monoclinic Sr2PtGe2 (strontium platinum germanide) (space group C2/m, #12) by r2SCAN meta-GGA → E_above_hull 80 meV/atom, cohesive energy 4.21 eV/atom, density of states at the Fermi level 0.45 per eV per atom, unenhanced Sommerfeld coefficient γ 5.30 mJ/(mol K²), ρ_calc 6.82 g/cm³, formation energy per atom including spin-orbit coupling -0.799 eV/atom
FeRh6Pt (space group P-6m2) by r2SCAN meta-GGA → E_above_hull 61 meV/atom, cohesive energy 5.42 eV/atom, density of states at the Fermi level 1.09 per eV per atom, unenhanced Sommerfeld coefficient γ 20.48 mJ/(mol K²), ρ_calc 13.01 g/cm³, formation energy per atom including spin-orbit coupling -0.047 eV/atom